According to PET-OMAD-S+D3(BJ) (machine-learned potential), La3TaS7 in #63 (biaxially strained by +3% in the (001) plane, cell otherwise fixed) has a strain energy of 14.49 meV/atom and an average in-plane stress (σ_xx + σ_yy)/2 (tensile > 0) of 3.141 GPa.
According to r2SCAN shifted to the HSE06 gap, RbGd(SO4)2·H2O in #14 has a n(0) of 1.56, an electronic contribution to the dielectric constant of 2.44, a RI at 589 nm of 1.57, a zero-frequency electronic birefringence Δn(0) of 0.019, a birefringence at 589 nm of 0.019 and a V-number of 96.
At the r²SCAN level, NiAgZn2 in #166 shows a V_zz at the Zn nucleus of -2.95 ×10²¹ V/m², an asymmetry parameter η of the Zn EFG tensor of 0.00, a modulus of the zinc nuclear quadrupole coupling e²Qq/h of 8.70 MHz and a highest nuclear quadrupole resonance frequency of zinc of 2.61 MHz.
According to SCAN, MgBr2 (magnesium bromide) in #164 has a calculated bandgap of 5.23 eV. Measurements on it find a band gap of 8.2 eV.
According to HSE06 with spin–orbit coupling, InSiTe3 in #162 has an undoped Seebeck coefficient at 600 K in the density-of-states scattering model of 212 μV/K and an undoped Seebeck coefficient at 900 K in the density-of-states scattering model of -57 μV/K.
At the r2SCAN+rVV10 level, C6H12MnN8O2 in C2/c shows a compression modulus of 20 GPa.
According to HSE, Hg3Zn5S7Se in #156 has an electron band mass of 0.15 mₑ.
At the SevenNet-l3i5 (machine-learned potential) level, Ta3Ge2Si4 in #21 shows a wavenumber of the lowest-lying optical phonon at the Brillouin zone centre (negative if imaginary) of 101.5 cm⁻¹.
According to r²SCAN, Mg2RhSn in #194 has an E_form of -0.48 eV per atom.
According to PBE0, Heusler Pd2ZrAl in #225 has an E_form of -0.95 eV per atom.
At the r2SCAN+rVV10 level, ZnInAlTe3Se in P1 shows an electron effective mass m_n* (density of states) of 0.45 mₑ, a 300 K effective density of conduction-band states N_C of 7.6e+18 cm⁻³, a CB1–CB2 separation of 0.42 eV, an effective mass of holes of 0.50 mₑ, a density of states effective mass of holes of 1.3 mₑ and a 300 K effective density of valence-band states N_V of 3.6e+19 cm⁻³.
According to r²SCAN, a (101)-oriented Pr6N3S4Br surface in #62 (S (out of PrNS) termination above Pr, Pr, S, N, Pr2NS2, S, Pr, PrN (out of PrNS) and Pr) has a shift of the outer S atoms toward the vacuum, relative to the slab midplane of -0.12 Å.
According to r²SCAN, Ta6FeAlGa in P-6 has a density of states within about 0.4 eV of the Fermi energy of 0.579 states/eV per atom.
According to HSE, N_Al in GaAl2N3 in #9 (at (0.5, 0.08, 0.5), Wyckoff 4a) (remark: further charges may be stable) has a (-/2-) CTL above the VBM of 4.09 eV and a (-/2-) CTL below the CBM of 0.47 eV.
At the r²SCAN level, Mg3WN3 in #63 shows a vibrational free energy at 50 K of 70 meV/atom, a vibrational free energy at 100 K of 69 meV/atom, a vibrational free energy at 200 K of 62 meV/atom, a vibrational free energy at 298 K of 47 meV/atom, a vibrational free energy at 600 K of -31 meV/atom and a vibrational free energy at 1000 K of -191 meV/atom.
At the r2SCAN+D3(BJ) level, Cs2PdF6 in P-3m1 (at 5 GPa) (remark: without LO-TO splitting) shows a top zone-centre optical mode of 600 cm⁻¹.
According to r2SCAN with spin–orbit coupling, MnNi2PdPt in #11 has a spin magnetization μ₀M of 1.08 T.
At the r²SCAN level, WPd2Pt in #99 shows an asymmetry parameter η of the W EFG tensor of 0.00.
At the r2SCAN+rVV10 level, K2TbDySe4 in #10 shows a b-axis hole mass m_h,b of 0.50 mₑ, an a-axis hole mass m_h,a of 0.50 mₑ and a m_h* (⊥ ab plane) of 2.9 mₑ.
At the r²SCAN level, Ti2PtAl in #216 shows a magnetic moment on the platinum atom of 0.08 μ_B.
At the r²SCAN level, Ba2ScPd3As4 in #115 shows a (ρλ)_max (worst transport axis) of 167 ×10⁻¹⁶ Ω m².
According to r²SCAN, amorphous As44Ge26Te21Se9 (remark: a learned potential made the glass) has a static dielectric constant of 18.477.
At the r2SCAN with HSE06 band edges level, Sb_Sn in orthorhombic strontium stannate in #62 (growth conditions most conducive to defect formation) (remark: further charges may be stable) shows a defect formation energy of the +1 charge state for E_F at the valence band edge of -3.00 eV.
According to r²SCAN, Mg2Au2Ga3 in #12 has a CIE 1976 lightness of 86, a redness (a*) of 0.00, a b* of 0.00 and a colour coordinate C* (CIELAB) of 1.
At the r2SCAN+U shifted to the HSE06 gap level, Ca2FeWO6 in #1 shows a n(0) of 2.20, an electronic contribution to the dielectric constant of 4.85, a RI at 589 nm of 2.39, a zero-frequency electronic birefringence Δn(0) of 0.073, a birefringence at 589 nm of 0.199 and a direct absorption onset at α = 1 μm⁻¹ of 2.32 eV.
At the r2SCAN+rVV10 level, C12H10CuN2O8 in #2 shows an energy above the hull (EAH) of 168 meV/atom, an atomization energy per atom of 5.16 eV per atom and a calculated density of 2.11 g/cm3.
At the HSE level, S_O-Ag_Zn in B4 zinc oxide (remark: Ag_Zn–S_O(+5) can rearrange into a lower defect; Ag_Zn–S_O(+5) has rearranged away from the named sites; the host may rearrange around Ag_Zn–S_O(+5); Ag_Zn–S_O(+5) may not be converged) shows a total magnetization for charge state q = +5 of 0 μ_B.
At the r2SCAN+D3(BJ) level, an ultrathin sheet of UO2F2 (uranyl fluoride) in #166 (3-layer-thick film) shows a nearest-neighbor distance averaged over all atoms of 2.021 Å, a thickness d from the bottommost to the topmost atom of 13.78 Å and an average spacing between neighboring layers of 5.142 Å.
According to HSE06+BSE, wurtzite BeS in P63mc (remark: doubtful: the reference from which the result counts may be unsound) has an E_b (lowest direct exciton) of 0.412 eV.
At the r2SCAN+rVV10 level, In7Bi3 in #65 shows a calculated density of 8.42 g/cm3.
At the r²SCAN level, Hf2NbC3 in #164 shows a λ of 0.54, a relative contribution of the three lowest phonon branches to λ of 24 %, a superconducting T_c of 3.1 K, a T_c^aniso of 3.2 K, a McMillan superconducting critical temperature of 3.8 K and a critical temperature T_c estimated with the Allen–Dynes equation of 3.8 K.
According to r²SCAN, Ca2AgRh3O8 in #160 has a compression modulus of 140 GPa.